Ba1 In1 Pt1 Sn2 (Imm2); r2SCAN; lowest optical phonon at the zone centre (negative if imaginary): 49.08 cm⁻¹
ordered BeTe0.75Se0.25 (Amm2), under biaxial strain of +3% in the (010) plane, other dimensions fixed; HISS; calculated smallest direct gap: 2.826 eV; energy relative to the unstrained cell: 17.16 meV/atom; mean in-plane stress, positive in tension: 3.940 GPa